Calculations on rhombohedral MgSc2HfO6 [R-3, rhombohedral] with vdW-DF3-opt2 yield a volume of the unit cell (hexagonal axes, Z = 3) of 362.5 Å³.
With DFT (PBEsol), we obtain for monoclinic Ba2Au [C2/m, monoclinic] a volume of the unit cell (6 atoms) of 234.6 Å³.
With r2SCAN meta-GGA, we obtain for triclinic AgAuF5 [P-1, triclinic] a volume of the unit cell of 107.2 Å³ and a number of atoms in the cell of 7.
With SCAN, we obtain for cubic Pb [Fm-3m, cubic] a volume of the unit cell of 122.7 Å³ and a number of atoms in the cell of 4.
With rev-vdW-DF2, we obtain for hexagonal WMo3Te8 [P-6m2, hexagonal] a volume of the unit cell of 304.5 Å³ and a number of formula units Z of 1.
Calculations on tetragonal FeRu3Al4 [P4/mmm, tetragonal] with SevenNet-0 (machine-learned potential) yield a volume of the unit cell (Z = 1) of 106.6 Å³.
Calculations on orthorhombic Sn2GeS3 [Pnma, orthorhombic] with HSEsol yield a volume of the unit cell of 539.8 Å³ and a number of formula units Z of 4.
Calculations on monoclinic C7H8Se [P2_1, monoclinic] with PET-OMat-S+D3(BJ) (machine-learned potential) (remark: doubtful: it relaxed to a cell whose proportions differ from the given one's by over 8%) yield a volume of the unit cell of 336.4 Å³, a number of atoms in the cell of 32 and a volume per atom of 10.51 Å³.
Calculations on tetragonal NaInSe2 [I-42d, tetragonal] with HSE06 hybrid DFT yield a volume of the unit cell of 491.3 Å³, a number of formula units Z of 4 and a volume per atom of 30.71 Å³.
With DFT (PBE), we obtain for rhombohedral Ru2Co4InAl [R-3m, rhombohedral] a volume of the unit cell (hexagonal axes) of 319.3 Å³, a number of formula units Z of 3 and a volume per atom of 13.30 Å³.
With r2SCAN meta-GGA, we obtain for cubic NpPu3S4 [Pm-3m, cubic] a volume of the unit cell (8 atoms) of 182.3 Å³ and a volume per atom of 22.79 Å³.
Calculations on tetragonal CrCu3 [I4/mmm, tetragonal] with r2SCAN meta-GGA yield a volume of the unit cell (Z = 2) of 98.88 Å³.
Calculations on tetragonal YSc2Ir3 [P4/mmm, tetragonal] with DFT (PBEsol) yield a volume of the unit cell (Z = 1) of 103.4 Å³.
With MACE-MPA-0 (machine-learned potential), we obtain for CdTe [Pbca] a volume of the unit cell (Z = 8) of 617.9 Å³ and a volume per atom of 38.62 Å³.
Calculations on AgCu2Sn [P-6m2] with DFT (PBEsol) yield a volume of the unit cell of 69.56 Å³ and a number of formula units Z of 1.
Calculations on cubic KCdI3 [Pm-3m, cubic] with DFT (PBEsol) yield a volume of the unit cell (Z = 1) of 201.7 Å³ and a volume per atom of 40.35 Å³.
With HSE06 hybrid DFT, we obtain for Rb3K2LiBi2 [R-3m] a volume of the unit cell (hexagonal axes) of 1013 Å³ and a number of atoms in the cell of 24.
With B3LYP, we obtain for orthorhombic Ba2SmInSe5 [Cmc2_1, orthorhombic] a volume of the unit cell of 1177 Å³ and a number of atoms in the cell of 36.
With r2SCAN meta-GGA, we obtain for Sc2ZrN3 [C2/m] a volume of the unit cell of 277.9 Å³, a number of formula units Z of 4 and a volume per atom of 11.58 Å³.
With HSE06 hybrid DFT, we obtain for tetragonal Ti2CuGe [P4/mmm, tetragonal] a volume of the unit cell (4 atoms) of 59.03 Å³ and a volume per atom of 14.76 Å³.
With DFT (PBEsol), we obtain for orthorhombic CsO [Immm, orthorhombic] a volume of the unit cell of 203.1 Å³ and a number of atoms in the cell of 8.
With r2SCAN meta-GGA, we obtain for tetragonal CaHfAu4 [P4/mmm, tetragonal] a volume of the unit cell of 117.2 Å³, a number of formula units Z of 1 and a volume per atom of 19.54 Å³.
With r2SCAN meta-GGA, we obtain for tetragonal ZnCdO2 [P4/mmm, tetragonal] a volume of the unit cell of 46.26 Å³ and a number of formula units Z of 1.
With DFT (PBEsol), we obtain for tetragonal TaVO5 [I4mm, tetragonal] a volume of the unit cell of 237.7 Å³ and a number of atoms in the cell of 14.